| Crystal | Space group | Functional | Remark | Result |
|---|---|---|---|---|
| PbMgSeTe | R3m | PBEsol | - | volume of the conventional unit cell (hexagonal axes) 323.1 Å³; number of formula units Z 3; volume per atom 26.92 Å³ |
| V2Mn3 | I4/mmm | HSE06 | doubtful: a missing or small moment may come from starting with too little spin, or none | volume of the conventional unit cell (Z = 2) 113.2 Å³ |
| In5P2As2Sb | R3m | GFN1-xTB (tight binding) | - | volume of the conventional unit cell (hexagonal axes) 856.3 Å³; number of formula units Z 3 |
| Be2Ge2P3Sb | C2 | r2SCAN+rVV10 | - | volume of the conventional unit cell 306.4 Å³; number of formula units Z 2 |
| Mg3Hf2 | R-3m | r2SCAN | - | volume of the conventional unit cell (hexagonal axes) 340.2 Å³; number of formula units Z 3 |
| Ti8Sn | Cmcm | PBE | - | volume of the conventional unit cell (Z = 4) 639.0 Å³; volume per atom 17.75 Å³ |
| Co4AlIn2Ge | Pmmm | r2SCAN | - | volume of the conventional unit cell 107.4 Å³; number of formula units Z 1 |
| B3 zinc(II) oxide | - | PBEsol | - | volume of the conventional unit cell (8 atoms) 94.74 Å³; volume per atom 11.84 Å³ |
| Mg3NbIr4 | P4/mmm | r2SCAN | - | volume of the conventional unit cell (8 atoms) 120.2 Å³ |
| KBiTe2 | R-3m | r2SCAN+rVV10 | - | volume of the conventional unit cell (hexagonal axes) 436.3 Å³; number of atoms in the cell 12; volume per atom 36.36 Å³ |
| ZnTiO3 (zinc metatitanate) | Pnma | PET-OMat-S (machine-learned potential) | - | volume of the conventional unit cell 205.4 Å³; number of formula units Z 4 |
| Sn3Ge | P-4m2 | PBEsol | - | volume of the conventional unit cell 126.9 Å³; number of formula units Z 1 |
| Cu4Ni2Sn3Sb3 | R32 | TM | doubtful: the cell isn't fully relaxed | volume of the conventional unit cell (hexagonal axes) 636.0 Å³; number of formula units Z 3; volume per atom 17.67 Å³ |
| Rh2CoNiTi4 | P4/mmm | PBEsol | - | volume of the conventional unit cell (Z = 1) 109.9 Å³ |
| MgZn6Te7 | R3m | PBEsol | - | volume of the conventional unit cell (hexagonal axes) 1204 Å³; number of formula units Z 3 |
| PbPtBr6 | C2/c | r2SCAN+rVV10 | - | volume of the conventional unit cell (Z = 4) 947.5 Å³ |
| Nb2O5 (niobium(V) oxide) | C2/m | PBE+U | - | volume of the conventional unit cell 252.8 Å³; number of atoms in the cell 14; volume per atom 18.06 Å³ |
| BaB2O4 | R3c | r2SCAN | - | volume of the conventional unit cell (hexagonal axes) 1738 Å³; number of formula units Z 18 |
| AlPtNiZn | I-4m2 | PBEsol | - | volume of the conventional unit cell (8 atoms) 103.3 Å³ |
| MgPb3SnS5 | R3m | PBEsol | - | volume of the conventional unit cell (hexagonal axes) 709.9 Å³; number of formula units Z 3; volume per atom 23.66 Å³ |
| AgCdPS4 | I-4 | r2SCAN+rVV10 | - | volume of the conventional unit cell 333.5 Å³; number of formula units Z 2 |
| Ba2Sr2Os2O9 | P321 | r2SCAN | - | volume of the conventional unit cell (15 atoms) 218.1 Å³ |
| LaCo2SiP | I4mm | PBEsol | - | volume of the conventional unit cell (Z = 2) 151.8 Å³ |
| Ca3LaNiTi2N6 | I4mm | r2SCAN | - | volume of the conventional unit cell 380.6 Å³; number of formula units Z 2 |
| RbBeSb | P63/mmc | r2SCAN | - | volume of the conventional unit cell 179.0 Å³; number of atoms in the cell 6 |
| In2Al2P3Sb | R3m | GFN1-xTB (tight binding) | - | volume of the conventional unit cell (hexagonal axes) 580.3 Å³; number of formula units Z 3; volume per atom 24.18 Å³ |
| LiAlGe2P4 | Pc | r2SCAN | - | volume of the conventional unit cell (Z = 2) 325.1 Å³ |
| Ni4In2RhRuO12 | P1 | r2SCAN | - | volume of the conventional unit cell (20 atoms) 201.6 Å³ |
| MnFePt2Ni2 | P2 | PBEsol | - | volume of the conventional unit cell (6 atoms) 74.45 Å³ |
| Cd2SnCuO4 | P4mm | PBE | - | volume of the conventional unit cell 118.8 Å³; number of atoms in the cell 8 |
| Hf4NiP | P4/mcc | BEEF-vdW | - | volume of the conventional unit cell (12 atoms) 215.9 Å³ |
| Li2O | P42/mnm | PET-OMat-S (machine-learned potential) | - | volume of the conventional unit cell (Z = 2) 57.72 Å³ |